DFT results

formula, functional, remark, result
"cubic BP (100)/hexagonal AlN (101̄0) stack, lattice match 3", r²SCAN+rVV10 with HSE06 band edges, -, VBM of BP relative to AlN 2.11 eV; CBM of BP relative to AlN -1.58 eV
orthorhombic LaScO₃ (001)/tetragonal InGaAs₂ (112) [zincblende (110)] stack, r²SCAN+rVV10 with HSE06 band edges, -, VBM of LaScO₃ relative to InGaAs₂ -3.13 eV; CBM of LaScO₃ relative to InGaAs₂ 2.15 eV
"cubic Mg₂Ge (111)/cubic BaF₂ (111) stack, lattice match 3", r²SCAN+rVV10 with HSE06 band edges, -, VBM of Mg₂Ge relative to BaF₂ 7.00 eV; CBM of Mg₂Ge relative to BaF₂ -1.41 eV
trigonal La₂O₃ (0001)/hexagonal InN (101̄0) stack, r²SCAN+rVV10 with HSE06 band edges, -, VBM of La₂O₃ relative to InN -1.30 eV; CBM of La₂O₃ relative to InN 3.29 eV
tetragonal InGaP₂ (100) [zincblende (110)]/cubic GaP (110) stack, HSE06, not checked against measurements, VBM of InGaP₂ relative to GaP 0.23 eV; CBM of InGaP₂ relative to GaP -0.20 eV
rhombohedral RbTmO₂ (0001)/hexagonal SrAgP (101̄2) stack, r²SCAN+rVV10 with HSE06 band edges, 4f levels left out, VBM of RbTmO₂ relative to SrAgP -0.32 eV; CBM of RbTmO₂ relative to SrAgP 3.85 eV
"cubic Be₂C (111)/cubic InP (111)A stack, lattice match 2", r²SCAN+rVV10 with HSE06 band edges, -, VBM of Be₂C relative to InP 0.220 eV; CBM of Be₂C relative to InP 0.747 eV
orthorhombic HfGeTe₄ (010)/cubic BP (110) stack, r²SCAN+rVV10 with HSE06 band edges, -, VBM of HfGeTe₄ relative to BP 0.71 eV; CBM of HfGeTe₄ relative to BP -0.59 eV
"F-43m AlAs(110) on I4/mmm Ba2ZnN2(101), fit 3", r²SCAN+rVV10 with HSE06 band edges, -, VBM of AlAs relative to Ba₂ZnN₂ -1.11 eV; CBM of AlAs relative to Ba₂ZnN₂ -0.315 eV
cubic RuTe₂ (100)/hexagonal BaAgP (101̄0) stack, r²SCAN+rVV10 with HSE06 band edges, -, VBM of RuTe₂ relative to BaAgP -0.953 eV; CBM of RuTe₂ relative to BaAgP -0.987 eV
rhombohedral RbHoO₂ (0001)/trigonal MgCl₂ (0001) stack, r²SCAN+rVV10 with HSE06 band edges, 4f levels left out, VBM of RbHoO₂ relative to MgCl₂ 6.15 eV; CBM of RbHoO₂ relative to MgCl₂ 4.22 eV
"hexagonal BN (0001)/cubic CdTe (111)B stack, lattice match 3", r²SCAN+rVV10 with HSE06 band edges, -, VBM of BN relative to CdTe -2.43 eV; CBM of BN relative to CdTe 1.79 eV
"cubic InSb (110)/tetragonal HgCdTe₂ (100) [zincblende (110)] stack, lattice match 4", r²SCAN+rVV10 with HSE06 band edges, this method missed its lab check, VBM of InSb relative to HgCdTe₂ 0.47 eV; CBM of InSb relative to HgCdTe₂ 0.12 eV
trigonal CaI₂ (0001)/hexagonal MoSe₂ (0001) stack, r²SCAN+rVV10 with HSE06 band edges, -, VBM of CaI₂ relative to MoSe₂ -1.45 eV; CBM of CaI₂ relative to MoSe₂ 1.43 eV
rhombohedral SmSI (0001)/InSe (0001) [P6̄m2] stack, r²SCAN+rVV10 with HSE06 band edges, 4f levels left out, VBM of SmSI relative to InSe -1.06 eV; CBM of SmSI relative to InSe 1.01 eV
"tetragonal Ga₂AsP (001) [zincblende (100)]/cubic LuN (100) stack, lattice match 2", r²SCAN+rVV10 with HSE06 band edges, -, VBM of Ga₂AsP relative to LuN 0.711 eV; CBM of Ga₂AsP relative to LuN 1.41 eV
orthorhombic GeSe (001)/monoclinic BiVO₄ (010) stack, r²SCAN+rVV10 with HSE06 band edges, -, VBM of GeSe relative to BiVO₄ 2.48 eV
hexagonal LiO (0001)/hexagonal WS₂ (0001) stack, r²SCAN+rVV10 with HSE06 band edges, -, VBM of LiO relative to WS₂ 0.18 eV; CBM of LiO relative to WS₂ 3.04 eV
rhombohedral NaInS₂ (101̄4)/orthorhombic Ba₃GeO (010) stack, r²SCAN+rVV10 with HSE06 band edges, -, VBM of NaInS₂ relative to Ba₃GeO -2.52 eV; CBM of NaInS₂ relative to Ba₃GeO -0.291 eV
tetragonal SrO₂ (001)/rhombohedral MgCN₂ (011̄2) stack, r²SCAN+rVV10 with HSE06 band edges, -, VBM of SrO₂ relative to MgCN₂ 0.04 eV; CBM of SrO₂ relative to MgCN₂ -0.29 eV
monoclinic Cu₂SiSe₃ (010)/hexagonal NaO (101̄0) stack, r²SCAN+rVV10 with HSE06 band edges, -, VBM of Cu₂SiSe₃ relative to NaO 0.37 eV; CBM of Cu₂SiSe₃ relative to NaO -2.20 eV
P4/nmm LaOF(100) on F-43m InSb(110), r²SCAN+rVV10 with HSE06 band edges, -, VBM of LaOF relative to InSb -2.68 eV; CBM of LaOF relative to InSb 3.63 eV
R3m BaTiO3(11-20) on P31c Si3N4(10-10), r²SCAN+rVV10 with HSE06 band edges, -, VBM of BaTiO₃ relative to Si₃N₄ -2.00 eV; CBM of BaTiO₃ relative to Si₃N₄ -4.48 eV
I-42d MgGeP2(110) on Pnnm PtO2(010), r²SCAN+rVV10 with HSE06 band edges, -, VBM of MgGeP₂ relative to PtO₂ 0.62 eV; CBM of MgGeP₂ relative to PtO₂ 0.59 eV
"cubic MgSe (100)/cubic SiGe (110) stack, lattice match 2", r²SCAN+rVV10 with HSE06 band edges, -, VBM of MgSe relative to SiGe -1.63 eV; CBM of MgSe relative to SiGe -0.0966 eV
R-3 ZnPdF6(01-12) on R-3c RhF3(01-12), r²SCAN+rVV10 with HSE06 band edges, -, VBM of ZnPdF₆ relative to RhF₃ -1.65 eV; CBM of ZnPdF₆ relative to RhF₃ -0.956 eV
orthorhombic TaVO₅ (010)/rhombohedral InSe (0001) stack, r²SCAN+rVV10 with HSE06 band edges, -, VBM of TaVO₅ relative to InSe -3.40 eV; CBM of TaVO₅ relative to InSe -1.02 eV
Fm-3m NaCl(100) on Fm-3m ZrO2(110), r²SCAN+rVV10 with HSE06 band edges, -, VBM of NaCl relative to ZrO₂ -0.705 eV; CBM of NaCl relative to ZrO₂ 0.986 eV
orthorhombic GeAsSe (001)/cubic Y₂O₃ (110) stack, r²SCAN+rVV10 with HSE06 band edges, -, VBM of GeAsSe relative to Y₂O₃ 0.435 eV; CBM of GeAsSe relative to Y₂O₃ -2.97 eV
cubic InSb (110)/trigonal ZrSe₂ (0001) stack, r²SCAN+rVV10 with HSE06 band edges, -, VBM of InSb relative to ZrSe₂ 0.78 eV; CBM of InSb relative to ZrSe₂ 0.03 eV
P42/mnm MgF2(110) on R-3 ZnPtF6(01-12), r²SCAN+rVV10 with HSE06 band edges, -, VBM of MgF₂ relative to ZnPtF₆ -1.58 eV; CBM of MgF₂ relative to ZnPtF₆ 3.78 eV
cubic K₃OI (110)/hexagonal MoTe₂ (0001) stack, r²SCAN+rVV10 with HSE06 band edges, -, VBM of K₃OI relative to MoTe₂ 0.400 eV; CBM of K₃OI relative to MoTe₂ 1.55 eV